We ran DFT-PBEsol on ErSc3O6 (Cc) and found that its volume per atom is 12.3 Å^3/atom.
When MgTlCl3 (No. 62) is calculated with r²SCAN+rVV10, the ρ is 4.59 g/cm³, the E_compound − E_competing phases is -19 meV per atom and the cohesion energy is 3.47 eV per atom.
When Ta2OTe4Br10 (No. 2) is calculated with r²SCAN+D4, the pure quadrupole resonance frequency of Br-79 is 78.2 MHz.
We ran PBE+D3(BJ) on a nanosheet of Sb2S3 (No. 12) (2L) and found that its cleavage energy Ecl is 0.31 J/m².
When BiBF6 (No. 8) is calculated with DFT-r2SCAN, the electronic contribution to the dielectric constant is 2.42.
We ran PBE+U linear response on Sr2CoSbO6 (P-1) (transition: Néel) and found that its Weiss constant θ from linear-response Jij is -261 K, its magnon bandwidth from linear-response theory is 28 meV and its magnon velocity from linear response is 16.3 km/s.
When BiTl2Cs2 (No. 64) is calculated with DFT-PBE, the ρ is 5.46 g/cm³, the E_compound − E_competing phases is -23 meV per atom and the cohesion energy is 1.87 eV per atom.
We ran DFT-r2SCAN on cubic SnMg2 and found that its calculated band gap Eg is 0.20 eV. Experimentally, it has a band gap of 0.36 eV (antifluorite, 0 K).
We ran DD-RSH-CAM with spin-orbit coupling on Li2NaBr3 (No. 36) and found that its calculated band gap Eg is 7.76 eV.
When IrAc (No. 63) is calculated with DFT-PBE, the total magnetic moment per atom is 0.00 μB/atom.
When ZnBa2S3 (No. 62) (temperature: 300, bands: hse06, carriers: holes, doping: 19) is calculated with strained cells' levels (r²SCAN, without spin-orbit coupling), the DP constant for holes is 1.4 eV.
When α′-InAg3 (-1.5% equibiaxial strain in (001), other strain components zero) is calculated with DFT-r2SCAN, the frequency of the lowest Γ-point optical mode (negative values denote imaginary frequencies) is 95.92 cm^-1.